[r²SCAN with spin–orbit coupling] CrV5O12 (C2): magnetocrystalline anisotropy constant = 0.057 MJ/m³, magnetocrystalline anisotropy (MCA) = 0.021 meV per magnetic atom, μ₀M_spin = 0.35 T
[r2SCAN] Mg7Au2In (I4/mmm): electronic density of states at the Fermi level N(EF) = 0.33 per eV per atom
[HSE06] triclinic C15H10N2OS (P-1): calculated minimum direct band gap = 3.04 eV, calculated band-gap energy (incl. SOC) = 2.92 eV
[PBEsol] tetragonal PtPd6Ag (P4/mmm): volume = 15 Å3/atom
[DD-RSH-CAM] tetragonal CuZn2AlTe4 (I-42m), point defect N_Te: (0/-) defect level above the top of the valence band = 0.05 eV, (0/-) defect level below the bottom of the conduction band = 2.68 eV
[r2SCAN] tetragonal V5RhIr4 (P4/mmm): electric field gradient (EFG) Vzz at rhodium nuclei = 4.56 ×10²¹ V/m², η of the EFG at Rh = 0.00
[r²SCAN+rVV10] stannite Cu2CdSiTe4 (I-42m), at 300 K: κL = 5.0 W/(m K), lattice contribution to thermal conductivity in the isotopically pure limit = 5.1 W/(m K), lattice thermal conductivity at a grain size of 100 nm = 2.4 W/(m K), lattice thermal diffusivity αL = 3.5 mm²/s, CV = 1.43 MJ/(m³ K), heat-capacity-weighted relative anharmonic linewidth (% of phonon frequency) = 1.6
[HSE06] Sr2Ca2SbAsO (I4mm): electronic dielectric constant = 6.89, index of refraction (n) = 2.62, double refraction = 0.088, sub-gap reflectivity R = 0.201, optical polarizability = 28.7 Å³ per formula unit
[r²SCAN+D3(BJ)-ATM] cubic beryllium peroxide (Pa-3) (remark: without LO-TO splitting): highest-frequency Γ mode without LO–TO splitting = 970 1/cm
[r²SCAN+rVV10] ML WSe2/PtTe interface: unrelaxed work of separation W_sep = 0.329 J m-2, vertical separation dz at the interface = 3.482 angstrom, WF of the contact = 4.790 eV, vacuum level shift on adding the 2D layer = -0.049 eV
[r2SCAN] Ti4C2SbS (P-6m2), 121Sb Mössbauer spectrum: Sb isomer shift δ (vs. InSb) = -0.18 mm/s, Sb quadrupole coupling constant = 11.08 mm/s, electric field gradient (EFG) Vzz at antimony nuclei = -25.3 ×10²¹ V/m², η of the EFG at Sb = 0.00
[r2SCAN] cubic SnGe7 (P-43m): average phonon frequency = 178 1/cm, ΘD from the first moment of the phonon DOS = 342 K, maximum phonon gap width Δω_max = 0 1/cm, zero-point energy (ZPE) = 33.1 meV atom⁻¹, gravimetric heat capacity at constant volume (298 K) = 0.296 kJ/(kg K)